an optimally tuned hybrid (PBE-based) gives tantalum(V) oxide [#62] a tuned short-range exact-exchange mixing parameter of 24.9 % and a spread of the WF selected for tuning of 1.15 Å².

an optimally tuned hybrid (PBE-based) predicts that CaZnO2 [#26] has a tuned short-range exact-exchange mixing parameter of 26.3 % and a spread of the WF selected for tuning of 1.06 Å².